Simulation summary

r2SCAN meta-GGA gives the (010) surface of Y3BiTe2 (space group Immm) an E_vac − E_F of 3.1 eV.

r2SCAN meta-GGA predicts that the (101) surface of NbMo7 (space group P4/mmm) (ending in half a plane of Mo over 2 Mo and 2 Mo) has an E_vac − E_F of 3.9 eV.

r2SCAN meta-GGA predicts that the (101) CaNi5Si2 surface (space group #139) (spin-paired calculation) has an E_vac − E_F of 4.1 eV.

r2SCAN meta-GGA gives the (110) Ta12NbO33 surface (space group #5) (O-terminated, with half a plane of O and O beneath) an E_vac − E_F of 7.2 eV.

r2SCAN meta-GGA predicts that the (131) ThReB4 surface (space group #65) (terminated by 2 B, with ReB beneath) has an E_vac − E_F of 3.8 eV.

r2SCAN meta-GGA gives the (201) Li4BaPd2 surface (space group #136) an E_vac − E_F of 2.8 eV.

r2SCAN meta-GGA predicts that the (100) SnRuTe surface (space group #14) (Te-terminated, with Ru beneath) has an E_vac − E_F of 5.0 eV.